- PbAc2NiO6 [C2/m]: r2SCAN+U Ni-site μ_spin magnitude (incl. SOC) 1.67 μB
- TiNbI6 [C2/m]: r2SCAN+U+rVV10 Nb-site μ_spin magnitude (incl. SOC) 1.27 μB, total spin moment (SOC included) 1.99 μB per formula unit